Computed values

formula & space group & theory & result \\
\hline
KPd₃Si₂ & Imma, no. 74 & r²SCAN & cell volume V 421.0 Å³; number of formula units Z 4; volume per atom 17.54 Å³ \\
Ga₂AlPAs₂ & P3m1, no. 156 & PBE & conventional cell volume 137.4 Å³; number of formula units Z 1; volume per atom 22.91 Å³ \\
CdZnSSe & P2/m & PET-OMat-S (machine-learned potential) & unit cell volume 162.7 Å³; number of atoms in the cell 8 \\
Ba₂CuTe₃ & P-4m2, no. 115 & r²SCAN & volume of the unit cell (Z = 1) 222.0 Å³ \\
In₆GaP₇ & R3, no. 146 & PBEsol & unit cell volume (hexagonal axes) 1031 Å³; number of formula units Z 3 \\
SrLa2HfO6 & P21/c & MACE-MPA-0 (machine-learned potential) & volume of the unit cell 311.8 Å³; number of atoms in the cell 20 \\
La₃FeGe & P4mm, no. 99 & r²SCAN & cell volume V (Z = 1) 136.9 Å³; volume per atom 27.38 Å³ \\
CrNi₃S₄ & P-43m, no. 215 & PET-OMat-S (machine-learned potential) & unit cell volume 139.8 Å³; number of formula units Z 1; volume per atom 17.48 Å³ \\
HfTa₃ & Fm-3m, no. 225 & BEEF-vdW & unit cell volume 306.6 Å³; number of atoms in the cell 16 \\
SnSiC₂ & Pna2₁, no. 33 & r2SCAN+rVV10 & unit-cell volume 204.8 Å³; number of formula units Z 4 \\
PdSeS & P212121 & vdW-DF3-opt2 & unit cell volume (12 atoms) 242.6 Å³ \\
Au2CdGeSe2S2 & P1 & PBEsol & unit cell volume 189.5 Å³; number of atoms in the cell 8; volume per atom 23.69 Å³ \\
Pd₂SnBi & Pbcm, no. 57 & r²SCAN & unit cell volume (Z = 4) 341.6 Å³ \\
Tl₄SnTe₃ & R-3m, no. 166 & r2SCAN+rVV10 & unit-cell volume (hexagonal axes, Z = 3) 823.7 Å³ \\
B2 AgMg & - & r2SCAN+D3(BJ) & volume of the unit cell 35.12 Å³; number of formula units Z 1 \\
Mg₄As₇P & P1, no. 1 & MACE-MPA-0 (machine-learned potential) & cell volume 323.9 Å³; number of formula units Z 1; volume per atom 26.99 Å³ \\